Computed values

| formula | symmetry | method | result |
|---|---|---|---|
| Rh2TaGa | I4/mmm | r²SCAN | field gradient Vzz (Rh) -2.77 ×10²¹ V/m²; field gradient's asymmetry (Rh) 0.00; field gradient Vzz (Ta) -6.29 ×10²¹ V/m²; field gradient's asymmetry (Ta) 0.00; quadrupole coupling size (Ta) 482 MHz; highest NQR line (Ta) 103 MHz |
| CsNa2CuO2 | Pnnm | r²SCAN | field gradient Vzz (Cs) -10.8 ×10²¹ V/m²; field gradient's asymmetry (Cs) 0.75; quadrupole coupling size (Cs) 0.894 MHz; highest NQR line (Cs) 0.180 MHz; field gradient Vzz (Na) 3.03 ×10²¹ V/m²; field gradient's asymmetry (Na) 0.25 |
| PbMgSnBr$_6$ | P4$_2$nm, tetragonal | r²SCAN+rVV10 | field gradient Vzz (Pb) -5.57 ×10²¹ V/m²; field gradient's asymmetry (Pb) 0.26; field gradient Vzz (Mg) -0.21 ×10²¹ V/m²; field gradient's asymmetry (Mg) 0.29; quadrupole coupling size (Mg) 0.999 MHz; highest NQR line (Mg) 0.295 MHz |
| GaTi$_2$V$_2$Se$_8$ | Imm2, orthorhombic | r²SCAN | field gradient Vzz (Ga) 1.25 ×10²¹ V/m²; field gradient's asymmetry (Ga) 0.82; quadrupole coupling size (Ga) 5.16 MHz; highest NQR line (Ga) 2.85 MHz; field gradient Vzz (Ti) -1.97 ×10²¹ V/m²; field gradient's asymmetry (Ti) 0.31 |
| ErNi2B2C | I4/mmm, No. 139 | r²SCAN | field gradient Vzz (Ni) 2.44 ×10²¹ V/m²; field gradient's asymmetry (Ni) 0.00; quadrupole coupling size (Ni) 9.55 MHz; highest NQR line (Ni) 4.78 MHz; field gradient Vzz (B) -1.30 ×10²¹ V/m²; field gradient's asymmetry (B) 0.00 |
| Sc4FeIr3 | I4/mmm | r²SCAN | field gradient Vzz (Sc) 1.17 ×10²¹ V/m²; field gradient's asymmetry (Sc) 0.20; quadrupole coupling size (Sc) 6.21 MHz; highest NQR line (Sc) 1.33 MHz; field gradient Vzz (Fe) -9.16 ×10²¹ V/m²; field gradient's asymmetry (Fe) 0.00 |
| BeCrCm$_3$S$_7$ | P6$_3$, hexagonal | r²SCAN | field gradient Vzz (Be) 0.084 ×10²¹ V/m²; field gradient's asymmetry (Be) 0.02; quadrupole coupling size (Be) 0.108 MHz; highest NQR line (Be) 0.054 MHz; field gradient Vzz (Cr) -1.09 ×10²¹ V/m²; field gradient's asymmetry (Cr) 0.01 |
| Na2YIO6 | P21/c | r²SCAN | field gradient Vzz (I) -0.54 ×10²¹ V/m²; field gradient's asymmetry (I) 0.81; quadrupole coupling size (I) 9.05 MHz; highest NQR line (I) 2.47 MHz |
| LaY$_2$ScTe$_4$ | P2/m, monoclinic | r²SCAN+rVV10 | field gradient Vzz (La) 0.34 ×10²¹ V/m²; field gradient's asymmetry (La) 0.89; quadrupole coupling size (La) 1.71 MHz; highest NQR line (La) 0.335 MHz; field gradient Vzz (Sc) -0.22 ×10²¹ V/m²; field gradient's asymmetry (Sc) 0.02 |
| Tl2(PF6)Cl | R-3m | r²SCAN | field gradient Vzz (Cl) -4.00 ×10²¹ V/m²; field gradient's asymmetry (Cl) 0.00; quadrupole coupling size (Cl) 7.90 MHz; highest NQR line (Cl) 3.95 MHz |
| BaMg$_3$Ir | Pm$\bar{3}$m, cubic | r²SCAN | field gradient Vzz (Ba) 0.00 ×10²¹ V/m²; field gradient Vzz (Mg) -3.90 ×10²¹ V/m²; field gradient's asymmetry (Mg) 0.00; quadrupole coupling size (Mg) 18.8 MHz; highest NQR line (Mg) 5.63 MHz; field gradient Vzz (Ir) 0.00 ×10²¹ V/m² |
| TlMoH$_2$Br$_8$ | P$\bar{1}$, triclinic | r²SCAN+U+rVV10 | field gradient Vzz (Tl) -13.4 ×10²¹ V/m²; field gradient's asymmetry (Tl) 0.68; field gradient Vzz (Mo) 10.4 ×10²¹ V/m²; field gradient's asymmetry (Mo) 0.27; quadrupole coupling size (Mo) 5.51 MHz; highest NQR line (Mo) 1.63 MHz |